DFT results

α-manganese arsenide was studied in AM05, where its unit cell volume equals 58.59 Å³ and its number of formula units Z equals 2.
Within PET-MAD-S 1.6+D3(BJ) (machine-learned potential), K2AlH5 in P4/mmm is found to have a unit cell volume of 120.2 Å³ and a number of atoms in the cell of 8.
GeNi2Sb in P-6m2 was studied in BLYP, where its unit cell volume (4 atoms) equals 68.26 Å³ and its volume per atom equals 17.07 Å³.
CaMgY2 in P4/mmm was studied in MACE-MPA-0 (machine-learned potential), where its unit cell volume (4 atoms) equals 129.0 Å³.
Within HSE12, AsSb5Y3Zr3 in Cm is found to have a unit cell volume of 621.2 Å³ and a number of formula units Z of 2.
P4U3Y in Cmmm was studied in r²SCAN, where its unit cell volume equals 369.6 Å³, its number of atoms in the cell equals 16 and its volume per atom equals 23.10 Å³.
Within r²SCAN, Al4Ni5Sc in P4/mmm is found to have a unit cell volume of 124.6 Å³, a number of formula units Z of 1 and a volume per atom of 12.46 Å³.
YTaO4 (yttrium tantalate) in P21 was studied in MACE-MPA-0 (machine-learned potential), where its unit cell volume (Z = 2) equals 147.6 Å³.
Hg2SO4 in P2/c was studied in r²SCAN, where its unit cell volume (14 atoms) equals 236.7 Å³.
Within r²SCAN, O6Pb2TaTi in P4/mmm is found to have a unit cell volume (Z = 1) of 129.1 Å³.
GaInS2Te2Zn in P1 was studied in PBEsol, where its unit cell volume (Z = 1) equals 184.4 Å³.
Within PET-OMat-S (machine-learned potential), LiNbO3 in P21/c is found to have a unit cell volume (40 atoms) of 503.2 Å³ and a volume per atom of 12.58 Å³.